Calculated properties

RaZr(PO4)2 (C2/m) was studied in DFT (r2SCAN), where its first-neighbor distance r(P–O) equals 1.51 Å, its first-neighbor distance r(Zr–O) equals 2.03 Å and its first-neighbor distance r(Ra–O) equals 2.92 Å.

Within r2SCAN+rVV10, Cs3RbAu2H6 (P-3m1) is found to have a first-neighbor distance r(Au–H) of 1.71 Å, a first-neighbor distance r(Rb–H) of 2.79 Å and a first-neighbor distance r(Cs–H) of 2.93 Å.

Within DFT (r2SCAN), tetragonal HfSiV (I4/mmm, no. 139) is found to have a first-neighbor distance r(V–Si) of 2.57 Å and a first-neighbor distance r(Hf–Si) of 2.69 Å.

Within DFT (r2SCAN), tetragonal Ru2ZnZr3 (P4/mmm, no. 123) is found to have a first-neighbor distance r(Zr–Ru) of 2.82 Å and a first-neighbor distance r(Zr–Zn) of 2.87 Å.

Within DFT (r2SCAN), monoclinic AgO8Pd4 (C2/m, no. 12) is found to have a first-neighbor distance r(Pd–O) of 2.00 Å and a first-neighbor distance r(Ag–O) of 2.32 Å.

Within DFT (r2SCAN), orthorhombic AgLa2RhZn4 (Amm2, no. 38) is found to have a smallest zinc–zinc separation d_min of 2.64 Å, a first-neighbor distance r(La–Rh) of 2.67 Å, a first-neighbor distance r(Rh–Zn) of 2.67 Å, a first-neighbor distance r(Ag–Zn) of 2.70 Å and a first-neighbor distance r(La–Ag) of 2.90 Å.

orthorhombic CuHfMnS4 (Imma, no. 74) was studied in DFT (r2SCAN), where its first-neighbor distance r(Cu–S) equals 2.29 Å, its first-neighbor distance r(Mn–S) equals 2.43 Å and its first-neighbor distance r(Hf–S) equals 2.51 Å.

Ca2FeGaO5 (Pnma) was studied in r2SCAN+U, where its first-neighbor distance r(Ga–O) equals 1.82 Å, its first-neighbor distance r(Fe–O) equals 1.96 Å and its first-neighbor distance r(Ca–O) equals 2.31 Å.